KNiO2 (C2/m), temperature: 300 by HSE06 hybrid DFT => HSE06-BTE ratio of four-phonon to total scattering for heat-conducting modes at T = 300 K 17.4 %, Λ50 at 300 K (phonon BTE, HSE06) 7.7 nm